First-principles data

We ran PBE on monoclinic CeNaP2Se6 (P2_1/c) and found that its lattice parameter a is 12.488 Å, its cell length b is 7.819 Å, its c is 11.812 Å and its unit-cell angle β is 112.58 deg.
We ran r²SCAN+U on LaV(PO4)2 (C2) and found that its m*_DOS (electrons) is 23 m_0, its conduction band effective density of states Nc at room temperature is 2.8e+21 per cm³, its energy of the next same-spin conduction band above the lowest conduction band is 1.25 eV, its effective mass of a hole (m*h) is 17 m_0, its density-of-states mass md* for holes is 11 m_0 and its 300 K effective density of valence-band states NV is 9.6e+20 per cm³.
When orthorhombic osmium diboride is calculated with BLYP, the formation energy per atom is -0.1 eV per atom.
When tetragonal BaLa2Se4 (I-42d) is calculated with r2SCAN, the NLO coefficient d_powder is 6.25 pm/V, the maximum second-order NLO coefficient d for co-polarized fundamental and SH waves is 8.54 pm/V and the Miller coefficient is 0.023 pm/V.
When trigonal Al2MgSi2 (P-3m1) is calculated with r2SCAN, the relative increase in electrical resistivity with temperature at room temperature is 0.39 % per K, the ρ(77 K) is 9.8 μΩ-cm, the electrical resistivity ρ at room temperature of a 8 nm wire oriented along the most favourable of the three axes is 120 μΩ-cm, the current-weighted carrier mean free path ℓ (300 K) is 11 nm, the Drude relaxation time at room temperature is 20 fs and the carrier thermal conductivity at room temperature according to the Wiedemann–Franz law is 10 W/(m·K).
We ran r²SCAN+SOC on Sn substituting for Ti (site 2 of 2) in D024 TiPt3 (P63/mmc) (1 in 8) (remark: doubtful: the average over energy may be far from the value at the Fermi level itself, and can even change the other way) and found that its D(E) averaged from about 0.4 eV below to about 0.4 eV above EF is 0.464 states/eV per atom.
We ran r2SCAN on orthorhombic CuDyS2 (Pnma) and found that its total (electronic + ionic) dielectric constant is 15.
We ran r²SCAN+rVV10 on BaSe3 (Pc) (at 300 K) and found that its a-axis κph within one 100 nm crystallite is 0.46 W/(m·K), its b-axis κph within one 100 nm crystallite is 0.42 W/(m·K) and its c-axis κph within one 100 nm crystallite is 0.42 W/(m·K).
When a substitutional O impurity at the Br site (OBr) in hexagonal cesium cadmium tribromide (P6_3/mmc) (in the growth that favours it most) is calculated with r²SCAN+rVV10 with HSE06 band edges, the formation energy at the VBM for charge state +1 is 0.56 eV, the formation energy at the VBM for charge state 0 is 2.03 eV and the formation energy at the VBM for charge state -1 is 3.95 eV.
When Sc2O3(110)/BaO(100) is calculated with r²SCAN+rVV10, the work per unit area to separate the interface into two free surfaces is 1.15 J/m², the shortest film–substrate distance is 2.02 Å and the potential step due to the interface dipole is 1.60 eV.
When hexagonal molybdenum dinitride (P-6m2) is calculated with r2SCAN, the total (electronic + ionic) dielectric constant is 15.
When monoclinic C13H16BNO2 (C2/c) is calculated with r²SCAN+rVV10, the bulk modulus divided by modulus of rigidity is 2.47, the longitudinal wave velocity is 3.23 km/s, the shear sound velocity is 1.66 km/s, the average speed of sound is 1.86 km/s, the θD is 262 K and the theoretical minimum κL is 0.82 W/(m·K).